compound, symmetry, functional, result
C2 Cr3 Fe3 Ta6, "Imm2, #44", DFT (r2SCAN), cell volume 746.5 Å³; number of formula units Z 4; volume per atom 13.33 Å³
Cu1 In3 Se5, "P1, #1", r²SCAN+rVV10, volume of the unit cell (Z = 1) 240.0 Å³; volume per atom 26.67 Å³